crystal  symmetry  theory  result
Zr3Ni4Bi4  I-42m, no. 121  r²SCAN  zirconium phonon band centre 171 cm^-1; nickel phonon band centre 188 cm^-1; bismuth phonon band centre 103 cm^-1
Y(CN2)F  P2_1/m, no. 11  r²SCAN  yttrium phonon band centre 180 cm^-1; carbon phonon band centre 880 cm^-1; nitrogen phonon band centre 596 cm^-1; fluorine phonon band centre 296 cm^-1
cerium(IV) orthosilicate  I4_1/amd, no. 141  r²SCAN  cerium phonon band centre 163 cm^-1; silicon phonon band centre 568 cm^-1; oxygen phonon band centre 451 cm^-1
BaSrSn  Pnma, no. 62  r²SCAN  barium phonon band centre 63 cm^-1; strontium phonon band centre 98 cm^-1; tin phonon band centre 83 cm^-1